{"formula": "Y5Se4S", "sg": "R-3m", "case": "spin-orbit: if heavy", "xc": "r2SCAN", "300 K resistivity of 8-nm-wide square nanowires from r2SCAN, corrected for spin-orbit interaction where applicable [uOhm cm]": 60.6}
{"formula": "Ti3NbN4", "sg": "P6_3/mmc", "case": "spin-orbit: if heavy", "xc": "r2SCAN", "300 K resistivity of 8-nm-wide square nanowires from r2SCAN, corrected for spin-orbit interaction where applicable [uOhm cm]": 55.6}
{"formula": "Zr3GeC", "sg": "Cmcm", "xc": "r2SCAN", "300 K resistivity of 8-nm-wide square nanowires from r2SCAN, corrected for spin-orbit interaction where applicable [uOhm cm]": 26.1, "τ_Drude (300 K, r2SCAN, SOC-corrected where applicable) [fs]": 10.8, "r2SCAN Ziman electron-phonon resistivity at 77 K, SOC-corrected where applicable [uOhm cm]": 3.93, "ħω_p (r2SCAN, incl. any SOC correction) [eV]": 3.83, "temperature coefficient of the phonon-limited resistivity at 300 K (r2SCAN, with any spin-orbit correction) [% per K]": 0.388, "resistivity anisotropy ρ_max/ρ_min (r2SCAN, with any spin-orbit correction)": 2.75}
{"formula": "Ti2InP", "sg": "P63/mmc", "case": "spin-orbit: if heavy", "xc": "r2SCAN", "300 K resistivity of 8-nm-wide square nanowires from r2SCAN, corrected for spin-orbit interaction where applicable [uOhm cm]": 37.0}
{"formula": "DyGa3", "sg": "Pm-3m", "xc": "r2SCAN", "300 K resistivity of 8-nm-wide square nanowires from r2SCAN, corrected for spin-orbit interaction where applicable [uOhm cm]": 28.0, "τ_Drude(300 K) [fs]": 5.94, "r2SCAN Ziman electron-phonon resistivity at 77 K, SOC-corrected where applicable [uOhm cm]": 3.03, "Drude plasma frequency calculated with r2SCAN [eV]": 7.26, "temperature coefficient of the phonon-limited resistivity at 300 K (r2SCAN, with any spin-orbit correction) [% per K]": 0.348, "resistivity anisotropy ρ_max/ρ_min (r2SCAN, with any spin-orbit correction)": 1.00}
{"formula": "Sc5Se6", "sg": "C2/m", "xc": "r2SCAN", "300 K resistivity of 8-nm-wide square nanowires from r2SCAN, corrected for spin-orbit interaction where applicable [uOhm cm]": 51.2, "τ_Drude (300 K, r2SCAN, SOC-corrected where applicable) [fs]": 8.8, "r2SCAN Ziman electron-phonon resistivity at 77 K, SOC-corrected where applicable [uOhm cm]": 5.12, "ħω_p (r2SCAN, incl. any SOC correction) [eV]": 3.90, "temperature coefficient of the phonon-limited resistivity at 300 K (r2SCAN, with any spin-orbit correction) [% per K]": 0.367, "resistivity anisotropy ρ_max/ρ_min (r2SCAN, with any spin-orbit correction)": 1.44}